Computed values

crystal, space group, functional, remark, E_f [eV atom⁻¹]
NiO6SrTe, #149, HSE06, -, -1.49
AgCuS4Sr2, #12, optB86b-vdW, doubtful: it includes the strain energy of another functional's geometry, -1.16
Cl6CsRb2Tl, #148, r2SCAN+rVV10, -, -1.78
B6Zr, #221, r²SCAN, -, -0.07